DFT results

When ordered Sn₀.₅Ge₀.₅O₂ (Cmmm) is calculated with GGA-PBEsol, the formation energy from the elements is -1.74 eV atom⁻¹.
We ran r²SCAN on Mn₂Ni₃P (R3̄m) and found that its formation energy from the elements is -0.46 eV atom⁻¹.